Computed values

thallium plutonium tungsten oxide TlPuWO6 (Imma, no. 74) / r²SCAN+U / μ_0M_s: 0.23 T
Na4CoPoO6 (P2/c, no. 13) / r²SCAN+U / μ_0M_s: 0.24 T
Li2MnCr2Ti2(PO4)6 (P-1) / r²SCAN+U / μ_0M_s: 0.026 T
calcium indium uranium chloride CaInUCl6 (P-31c, no. 163) / r²SCAN+U / μ_0M_s: 0.12 T
rubidium magnesium plutonium oxide Rb4MgPu3O12 (Im-3m, no. 229) / r2SCAN meta-GGA / μ_0M_s: 0.23 T
Cs2WOF5 (I4mm) / r²SCAN+U / μ_0M_s: 0.060 T
Fe2Co3Ni intermetallic (Cmmm, no. 65) / r2SCAN meta-GGA / μ_0M_s: 2.07 T / degree of spin polarisation at the Fermi energy: -55 %
Eu2Br5 (P21/m) / r²SCAN+rVV10 / μ_0M_s: 0.69 T / degree of spin polarisation at the Fermi energy: 100 %
calcium fluoride Ca3F7 (C2/m, no. 12) / r2SCAN meta-GGA / μ_0M_s: 0.092 T
scandium cobalt arsenide ScCoAs2 (P4/nmm, no. 129) / r2SCAN meta-GGA / μ_0M_s: 0.12 T / degree of spin polarisation at the Fermi energy: 34 %
Ti3CoPd2 (P4/mmm) / r2SCAN meta-GGA / μ_0M_s: 0.26 T / degree of spin polarisation at the Fermi energy: 28 %
cesium rubidium chromium oxide Cs2RbCrO4 (C2, no. 5) / r²SCAN+U / μ_0M_s: 0.063 T
FeNi3 intermetallic (C2/m, no. 12) / r2SCAN meta-GGA / μ_0M_s: 1.36 T / degree of spin polarisation at the Fermi energy: -70 %; vs experiment: FeNi3 (Pm-3m): saturation magnetisation = 1.21 T (aged for maximum atomic ordering, approximate value)
Sr3SnRuO7 (I4mm) / r2SCAN meta-GGA / μ_0M_s: 0.15 T / degree of spin polarisation at the Fermi energy: -93 %
sodium lithium protactinium telluride Na4LiPa3Te8 (R-3m, no. 166) / r²SCAN+rVV10 / μ_0M_s: 0.093 T / degree of spin polarisation at the Fermi energy: 100 %
C3H10CuO8 (P-1, no. 2) / r²SCAN+rVV10 / μ_0M_s: 0.064 T